First-principles data

| formula | symmetry | theory | remark | largest imaginary phonon frequency [cm^-1] | largest phonon frequency in the Brillouin zone [cm^-1] |
|---|---|---|---|---|---|
| monoclinic InSr2SbO6 | C2/m | r2SCAN | has imaginary modes | -71 | 755 |